r2SCAN+U predicts that MgNi₄O₈ (R-3m, no. 166) has a rms displacement along one axis at 298 K (Mg) of 0.073 Å, a rms displacement along one axis at 298 K (Ni) of 0.057 Å and a rms displacement along one axis at 298 K (O) of 0.067 Å.
r2SCAN+SOC gives conduction electrons in Ag₂AsPSe₄ (P1, no. 1) a highest power factor over relaxation time (300 K) of 17 ×10¹⁰ W/(m K² s), a highest power factor over relaxation time (600 K) of 39 ×10¹⁰ W/(m K² s) and a highest power factor over relaxation time (900 K) of 50 ×10¹⁰ W/(m K² s).
r²SCAN predicts that HfNiZn₂ (Cmcm, no. 63) has a states at the Fermi level per eV per atom of its element (Hf 5d) of 1.02, a states at the Fermi level per eV per atom of its element (Ni 3d) of 0.37 and a states at the Fermi level per eV per atom of its element (Zn 3d) of 0.017.
r²SCAN predicts that Ca₂AuGa₃Al₄ (P-4m2, no. 115) has a plasma frequency of 4.31 eV, a rms Fermi velocity of 7.93 ×10⁵ m/s, a resistivity times mean free path of 22.7 ×10⁻¹⁶ Ω m², a lowest plasma frequency of 1.80 eV, a highest plasma frequency of 5.12 eV and a resistivity times mean free path along best axis of 16.5 ×10⁻¹⁶ Ω m².
r2SCAN+rVV10 shifted to the HSE06 gap gives Na₃Dy₂TmTe₆ (C2/m, no. 12) a refractive index at 589 nm (perpendicular to the ab plane) of 2.72, a refractive index at 589 nm (along b) of 3.03 and a refractive index at 589 nm (along a) of 3.03.
r²SCAN gives Ca₂Ir₅SnSi₂ (P4/mbm, no. 127) a mean Bader charge (Ca) of 1.38 e, a mean Bader charge (Ir) of -1.20 e, a mean Bader charge (Sn) of 0.67 e and a mean Bader charge (Si) of 1.28 e.
r²SCAN predicts that Pt₄CuZn (P4/mmm, no. 123) has a theoretical band gap of 0.0 eV.
r²SCAN predicts that MgCdZn3S5 (R3m) (+1% biaxial strain in the (0001) plane) has a lowest optical phonon at the zone centre (negative if imaginary) of 35.65 cm⁻¹, a mean electronic relative permittivity of 5.072, a long-wavelength refractive index (mean over directions) of 2.252 and a birefringence (extraordinary less ordinary index) of -0.025.
r²SCAN predicts that SrMnRhO₆ (P312, no. 149) (at 600 K) has a frequency below which heat is carried in 100 nm grains (50%) of 82 cm-1 and a frequency below which heat is carried in 100 nm grains (90%) of 301 cm-1.
r²SCAN predicts that Sc₂CoAl₈ (P4/mmm, no. 123) has a bulk modulus of 103 GPa.
r2SCAN+rVV10 gives In₃Sn₂Bi₂ (Immm, no. 71) a volume of 28 Å³/atom.
r2SCAN+SOC gives PrRhC₂ (Amm2, no. 38) (remark: The undoped crystal's own electrons and holes change the coefficient by 10 μV/K or more up to 10²¹ per cm³ at 300 K, up to 10²¹ at 600 K and up to 10²¹ at 900 K, and the second set's often at heavier doping and lower temperature too. Those values, of which some even have their sign reversed, hang on the overlap, and on giving electrons and holes the same relaxation time. r2SCAN can close a real gap) a undoped Seebeck coefficient (a, 300 K) of -21 μV/K, a undoped Seebeck coefficient (a, 600 K) of -40 μV/K, a undoped Seebeck coefficient (a, 900 K) of -57 μV/K, a undoped Seebeck coefficient (b, 300 K) of -8 μV/K, a undoped Seebeck coefficient (b, 600 K) of -17 μV/K and a undoped Seebeck coefficient (b, 900 K) of -23 μV/K.
r²SCAN predicts that Fe₅Co (P2/m, no. 10) has a net magnetic moment of 2.5 μB/atom.
r²SCAN gives the (113) surface of MgPtGa2 (Cmcm) a work function of 4.2 eV.
r²SCAN predicts that Ga2Al3B3O12 (P21/c) has a density of 4.36 g/cm³, an energy above competing phases of 41 meV/atom and a cohesive energy of 6.16 eV/atom.
r²SCAN gives Li₂HfZrO₂N₂ (P4/mmm, no. 123) a quadrupole coupling size (Hf) of 702 MHz, a highest NQR line (Hf) of 150 MHz, a field gradient Vzz (Zr) of -3.22 ×10²¹ V/m², a field gradient's asymmetry (Zr) of 0.00, a quadrupole coupling size (Zr) of 13.7 MHz and a highest NQR line (Zr) of 4.11 MHz.
r²SCAN gives AgZn₄Al (C2/c, no. 15) a field gradient Vzz (Ag) of 5.73 ×10²¹ V/m², a field gradient's asymmetry (Ag) of 0.43, a field gradient Vzz (Al) of 3.02 ×10²¹ V/m², a field gradient's asymmetry (Al) of 0.36, a quadrupole coupling size (Al) of 10.7 MHz and a highest NQR line (Al) of 3.14 MHz.
r²SCAN predicts that Mn₃Pt₄Al (I4/mmm, no. 139) has an electrons per atom (filled shells, Mn 3d) of 5.5, a band centre from the Fermi level (filled shells, Mn 3d) of -3.19 eV, an electrons per atom (filled shells, Pt 5d) of 9.1, a band centre from the Fermi level (filled shells, Pt 5d) of -3.91 eV, an electrons per atom (filled shells, Al 3p) of 2.4 and a band centre from the Fermi level (filled shells, Al 3p) of -4.71 eV.
r2SCAN+rVV10 gives MgGa₂Br₂Cl₆ (P-3, no. 147) a formation energy of -1.5 eV/atom.
In the lab, Cu2ZnSiS4 (orthorhombic, Pmn21) shows a density of 3.94 g/cm³. r²SCAN predicts that wurtz-kesterite copper zinc silicon sulfide has a shear modulus of 38.6 GPa, a Young's modulus of 101 GPa, a Poisson ratio of 0.30, a density of 4.04 g/cm³, a hydrostatic bulk modulus of 85.8 GPa and a universal anisotropy index of 0.25.
r2SCAN+rVV10 predicts that Tl₂Zr(BO₃)₂ (R-3m, no. 166) has a bulk modulus of 68 GPa.
r²SCAN predicts that strontium stannate (SrSnO₃) (Cmcm, no. 63) (-1.6% uniaxial strain along [100]) has an energy relative to the unstrained cell of 3.355 meV/atom and a uniaxial stress, positive in tension of -5.120 GPa.
r²SCAN gives sulvanite-type copper vanadium selenide (remark: signs depend on the cell's orientation) a Pockels coefficient (r41) of 0.18 pm/V.
r2SCAN+rVV10 gives ScSeCl (Pmmn, no. 59) a hole density of states mass of 1.4 m_e, an effective density of valence states at 300 K of 4.4e+19 per cm³ and a distance to the next valence band of 0.44 eV.
PBEsol+DMFT predicts that Co₂AlSn (I4/mmm, no. 139) has a largest lasting moment of a d shell in the paramagnet of 0.356 μB, a largest instantaneous moment of a d shell of 1.343 μB and a mass enhancement of the quasiparticles of 1.706.
r2SCAN+rVV10 predicts that amorphous Ge13Te52S35 (remark: a learned potential made the glass) has a mean Born charge (Ge) of 2.80 e, a mean Born charge (S) of -1.56 e and a mean Born charge (Te) of 0.36 e.
r²SCAN gives the B_W–W_B double antisite in hR24-tungsten triboride (R-3m, no. 166) (charge: 0) (remark: ends as another defect, in which an exchanged atom lies far from the site that it was given) an energy to exchange two nearby atoms of 5.59 eV.
r²SCAN predicts that GaTi3Ge3TaO16 (Cmmm) has a density of 5.94 g/cm³, an energy above competing phases of 29 meV/atom and a cohesive energy of 5.99 eV/atom.
r2SCAN+SOC gives holes in dysprosium oxytelluride (Dy₂O₂Te) (I4/mmm, no. 139) a Seebeck coefficient at 300 K (doping 1e+18 per cm³) of 622 μV/K, a Seebeck coefficient at 300 K (doping 1e+19 per cm³) of 424 μV/K, a Seebeck coefficient at 300 K (doping 1e+20 per cm³) of 230 μV/K and a Seebeck coefficient at 300 K (doping 1e+21 per cm³) of 65 μV/K.
r2SCAN+rVV10 gives InSnSbSe (R3m) a mean on site force constant (In) of 90 N/m, a mean on site force constant (Sn) of 82 N/m, a mean on site force constant (Sb) of 110 N/m and a mean on site force constant (Se) of 72 N/m.
r²SCAN predicts that Zr₂Rh₅Sb (Pbam, no. 55) has a mean Bader charge (Zr) of 1.75 e, a mean Bader charge (Rh) of -0.76 e and a mean Bader charge (Sb) of 0.28 e.
r2SCAN+rVV10 gives KPbPS₄ (Pnma, no. 62) a field gradient Vzz (P) of 0.88 ×10²¹ V/m² and a field gradient's asymmetry (P) of 0.40.